DFT results

CsRbSnTe3 in P-1 by r2SCAN+rVV10 shifted to the HSE06 gap => refractive index in the long-wavelength limit 2.34, high-frequency relative permittivity 5.46, n(589 nm) 2.78, long-wavelength birefringence 0.143, optical birefringence at 589 nm 0.254, direct-transition absorption onset at α = 1 × 10⁴ cm⁻¹ 1.96 eV
Co6BSn2 in P-62m, no. 189, using the Co6BGe2 cell parameters by DFT (PBEsol) => computed energy band gap 0.0 eV
SrPd3B in I4mm, no. 107 by DFT (r2SCAN) => mean Sr Bader volume 16.0 Å^3, mean Pd Bader volume 19.3 Å^3, mean B Bader volume 8.9 Å^3
C3H7MnNO7 in P2_12_12_1, no. 19 by hybrid DFT (HSE06) => computed smallest direct band-gap energy Eg,dir 4.93 eV